[r²SCAN] orthorhombic SrCuZnAs2 [F222, no. 22], F222 order: V/N = 20.5 Å^3/atom
[r2SCAN+rVV10 shifted to the HSE06 gap] monoclinic RbInP2S7 [C2, no. 5]: refractive index along c* at a wavelength of 589 nm = 2.27, refractive index along the b axis at 589 nm = 2.34, a-axis refractive index at 589 nm = 2.38
[r2SCAN shifted to the HSE06 gap] tetragonal RbGaO2 [I-42d, no. 122]: refractive index in the long-wavelength limit = 1.71, electronic dielectric constant = 2.93, refractive index n (λ = 589 nm) = 1.73, birefringence Δn at long wavelengths = 0.025, birefringence (λ = 589 nm) = 0.026, νd = 42
[r²SCAN] quadruple perovskite AgCu3V4O12: average partial charge on silver by Bader partitioning = 0.77 e, average partial charge on copper by Bader partitioning = 1.16 e, average partial charge on vanadium by Bader partitioning = 2.25 e, average partial charge on oxygen by Bader partitioning = -1.10 e